At the r2SCAN meta-GGA level, W5O14 (Cmmm) shows a contrast of the reflectance between polarisations at 555 nm of 1 points.